DFT results

* LaAuO2 (R-3m): N12 lowest zone-center optical phonon frequency (negative if imaginary) 83.45 cm⁻¹
* orthorhombic Sn<sub>2</sub>AgNi<sub>2</sub>Pd (Cmmm), (100) biaxial strain, ε = +2.4%: PET-OMat-S (machine-learned potential) lowest zone-center optical phonon frequency (negative if imaginary) 25.76 cm⁻¹
* Zn3Zr2TiN6 (C2/m): r2SCAN lowest zone-center optical phonon frequency (negative if imaginary) -140.4 cm⁻¹
* trigonal Sn<sub>2</sub>CoAuPd (P3m1): PBEsol lowest zone-center optical phonon frequency (negative if imaginary) 77.21 cm⁻¹
* hexagonal GaZnCa (P6<sub>3</sub>/mmc): HSEsol lowest zone-center optical phonon frequency (negative if imaginary) 23.91 cm⁻¹
* Ba2SrAg (R3m): PBEsol lowest zone-center optical phonon frequency (negative if imaginary) 25.00 cm⁻¹
* α-ThSi2-type LaSi<sub>2</sub>: PBEsol lowest zone-center optical phonon frequency (negative if imaginary) 113.0 cm⁻¹
* infinite-layer CuCaO<sub>2</sub>, uniaxial strain ∥ [100]: -1%: HSE06 lowest zone-center optical phonon frequency (negative if imaginary) 157.5 cm⁻¹